Computed values

Formula & Space group & Theory & Energy above hull [meV/atom] & Cohesive energy [eV/atom] & Density [g/cm³] \\
\hline
Ba$_{3}$O$_{2}$Br & P2$_{1}$/m, #11 & r2SCAN+rVV10 & 47 & 4.82 & 4.35 \\